Mo7Nd7O30 (space group R-3), temperature: 300 by r2SCAN+U -> share of the heat-carrying phonons' scattering that is by four-phonon collisions at 300 K by the Boltzmann equation in r2SCAN+U 10.2 %, free path beyond which half of the heat is carried at 300 K by the Boltzmann equation in r2SCAN+U 21.2 nm
trirutile VTa2O6, temperature: 300 by r2SCAN+U -> share of the heat-carrying phonons' scattering that is by four-phonon collisions at 300 K by the Boltzmann equation in r2SCAN+U 11.5 %, free path beyond which half of the heat is carried at 300 K by the Boltzmann equation in r2SCAN+U 42.6 nm, rise in the lattice thermal conductivity in r2SCAN+U at 300 K with one isotope of each element 0.2 %
VB2O4 (space group P21/c), temperature: 300 by r2SCAN+U -> share of the heat-carrying phonons' scattering that is by four-phonon collisions at 300 K by the Boltzmann equation in r2SCAN+U 5.2 %, free path beyond which half of the heat is carried at 300 K by the Boltzmann equation in r2SCAN+U 40.0 nm
CrHfSbO6 (space group P-31c), temperature: 300 by r2SCAN+U -> share of the heat-carrying phonons' scattering that is by four-phonon collisions at 300 K by the Boltzmann equation in r2SCAN+U 2.8 %, free path beyond which half of the heat is carried at 300 K by the Boltzmann equation in r2SCAN+U 135.4 nm